According to r2SCAN, of the electrons alone, at long wavelengths, SrMg2In2N4 (Cm) has a refractive index (RI) of 2.534 and a Δn of 0.095.
At the r2SCAN, of the electrons alone, at long wavelengths level, YBiCu2S4 (P2/m) shows a refractive index (RI) of 3.463 and a Δn of 0.543.